First-principles data

Formula	Symmetry	Case	Functional	Remark	Result
PdNi₂InSb	P3m1, no. 156	+2% biaxial strain in the (0001) plane	HISS+SOC	-	calculated energy band gap 0.00 eV
NaSr₄B₃N₆	Im-3m, no. 229	-	HSE06	-	calculated energy band gap 3.11 eV
Sb(0001) on SrHfO3(001) (orthorhombic perovskite structure)	-	-	r2SCAN+rVV10	this method failed a lab check: a work of adhesion's change between two substrates	work of interfacial separation per unit area 0.46 J m-2; work of adhesion (lesser of the work of separation and twice the metal surface energy) 0.46 J m-2
CaCuCrTe3	P21/m	-	r2SCAN+rVV10	-	Pugh's ratio B/G 2.04; longitudinal sound velocity 3.62 km/s; transverse speed of sound 1.97 km/s; Debye sound velocity v_D 2.20 km/s; T_D 224 K; minimal lattice thermal conductivity (k_min) 0.49 W/m-K
Fm-3m Cu(110) on F-43m BP(110)	-	-	r2SCAN+rVV10	this method failed a lab check: work of separation	interface separation energy 2.35 J m-2
Ca₃BiN(110) [Pm-3m] deposited on Na₂Te(110) [Fm-3m]	-	-	r2SCAN+rVV10 with HSE06 band edges	-	band offset VBM(Ca₃BiN) − VBM(Na₂Te) 2.20 eV; band offset CBM(Ca₃BiN) − CBM(Na₂Te) 0.185 eV
La4PNSe2	P2/m	-	r2SCAN+rVV10	-	ε_1 at 633 nm 3.3; Im(ε) at 633 nm 1.2
ZrTi2Al2	P4/mbm	-	PBEsol	without LO-TO splitting	highest-frequency Γ mode without LO–TO splitting 433 cm⁻¹
CsPO₂S	P-1, no. 2	-	r2SCAN+rVV10	-	modulus of rigidity 7.7 GPa; elastic modulus 20.4 GPa; Poisson ratio 0.32; D_calc 3.35 g cm⁻³; K 18.4 GPa; A^U 0.80
ordered Mg₀.₇₅Zn₀.₂₅S	P-43m, no. 215	-	r2SCAN	-	median of the energy distribution of optical transitions 7.487 eV
InGa2F9	P321	at 600 K	r2SCAN	-	third-order anharmonic force in classically sampled thermal configurations as a percent of the harmonic force 27; percentage of the inverse lifetime of heat-carrying phonons due to four-phonon collisions 21; off-diagonal contribution to lattice thermal conductivity in percent 30
Mg₄ReN₅	I4, no. 79	-	r2SCAN	-	energy spacing of the two uppermost valence bands 0.47 eV
rock-salt strontium telluride	-	-	r2SCAN+D3	-	elastic constant C33 88.8 GPa; elastic constant C44 16.4 GPa; elastic constant C66 16.4 GPa
SrGeF₄	P4/nmm, no. 129	-	r2SCAN+rVV10	-	atomic volume 14.1 Å³ per atom
Pb3Fe2(PO4)4	P21/c	-	HSE06	-	maximum absolute site-projected moment within Fe spheres 4.11 μB
BeP₂(11-1) [C2/c] on a HfS₂(0001) [P-3m1] substrate	-	-	r2SCAN+rVV10	-	interface separation energy 0.30 J m-2; smallest cross-interface atomic separation 2.24 Å; interfacial dipole -0.44 eV